Calculated properties

monoclinic Sb₃Se₄(111̄) in C2/m | r²SCAN+rVV10 | specific surface energy 0.20 J m⁻²
Nb5Pd4P4 in I4/m | r2SCAN | perceptual lightness L* 76 | CIELAB red-green coordinate a* 0.00 | CIELAB yellow-blue coordinate b* 1 | C* (CIELAB color) 1
triclinic C₁₀H₁₄N₂O₄S in P1̄ | r²SCAN+rVV10 | 44 component of the elastic stiffness tensor in Voigt notation 4.9 GPa | 55 component of the elastic stiffness tensor in Voigt notation 6.6 GPa | 66 component of the elastic stiffness tensor in Voigt notation 11.9 GPa | 14 component of the elastic stiffness tensor in Voigt notation -1.6 GPa | 15 component of the elastic stiffness tensor in Voigt notation 3.3 GPa | 16 component of the elastic stiffness tensor in Voigt notation 3.9 GPa
δ1-lithium zinc phosphate | TASK | calculated offset of the lowest direct gap above the band gap from the TASK meta-GGA 0.00 eV